Calculated properties

Ge₂Li₂Rh [R-3m] by DFT (r2SCAN) → real permittivity ε′ at 633 nm -4.3, imaginary part of the dielectric function at 633 nm 19
KHS2O7 [P21/c] by DFT (r2SCAN) → H quadrupolar coupling magnitude 0.152 MHz, highest H NQR frequency 0.121 MHz
At₃CsK₂ [P-3m1] by r2SCAN shifted to the HSE06 gap with spin–orbit coupling → RI (long-wavelength limit) 1.84, ε_∞ 3.37, RI at 589 nm 1.91, zero-frequency electronic birefringence Δn(0) 0.007, refractive-index anisotropy at 589 nm 0.009, Abbe value 14
Sr2Pd6AlAs [R-3m] by DFT (r2SCAN) → percentage of solar radiation absorbed by an opaque slab 45 %, visible light transmittance of a 10 nm film 29 %, hyperbolic window width 0.00 eV, interband ε_2 averaged over 800–2500 nm 36
AgCsF₂ [R-3m], lattice fixed to that of RbAgF₂ by HSE06+BSE → binding energy E_b of the lowest-energy direct exciton 2.715 eV, first bright exciton energy E_X 3.671 eV, 589 nm refractive index with excitonic contributions included 1.782
(111)-oriented BCo₂GdNi₂ surface [Cmm2] by RPBE → RPBE E_ads(N₂, molecular) -0.61 eV
AgBi4F13 [I-4] by DFT (r2SCAN) → energy above the convex hull 0.0 meV per atom, atomisation energy per atom 3.76 eV/atom, crystallographic density D_x 7.91 g/cm^3, ΔE_f with SOC -2.327 eV/atom
Sb₃Sn₃Y₁₀ [P-62m] by DFT (r2SCAN) → mean atomic volume 28 Å3/atom
B₂BaSe₄ [Cccm], Se vacancy, 8k position, fractional coordinates 0.25, 0.25, 0.14 by r2SCAN+rVV10 with HSE06 band edges (remark: further charges may be stable) → full width at half maximum of the emission band at 300 K for electron capture at charge +2 0.40 eV
SSe₂Sr₃ [Immm] by r2SCAN+rVV10 → energy separation between the two highest valence bands 0.00 eV
InOY₃ [P6₃/mmc] by DFT (r2SCAN) → bulk modulus B 71.8 GPa
Ga₂AsP (110) contacted by AuZn by DFT (r2SCAN) → interface energy E_int 0.74 J/m²